{"compound": "Ca2Pd3PtAs3", "space_group": "Imm2", "method": "DFT (r2SCAN)", "conventional cell volume [Å³]": 355.1, "number of atoms in the cell": 18}
{"compound": "AsS₂", "space_group": "C2", "method": "optB86b-vdW", "conventional cell volume (Z = 8) [Å³]": 540.0}
{"compound": "CrSi₆V₂", "space_group": "C222", "method": "DFT (PBEsol)", "conventional cell volume (18 atoms) [Å³]": 219.2, "volume per atom [Å³]": 12.18}
{"compound": "KCl (potassium chloride)", "method": "DFT (PBEsol)", "conventional cell volume [Å³]": 241.0, "number of atoms in the cell": 8}
{"compound": "Fe₄NbTi", "space_group": "P3̄m1", "method": "DFT (r2SCAN)", "conventional cell volume [Å³]": 162.4, "number of formula units Z": 2}
{"compound": "CoNbF6", "space_group": "C2/c", "method": "r2SCAN+U", "conventional cell volume (32 atoms) [Å³]": 420.8}
{"compound": "Cr3NAs", "space_group": "I4/mcm", "method": "DFT (PBEsol)", "remark": "doubtful", "conventional cell volume (Z = 4) [Å³]": 218.1, "volume per atom [Å³]": 10.90}
{"compound": "YFeO₃ (yttrium orthoferrite)", "space_group": "Pm3̄m", "method": "SevenNet-0 (machine-learned potential)", "conventional cell volume [Å³]": 58.72, "number of formula units Z": 1, "volume per atom [Å³]": 11.74}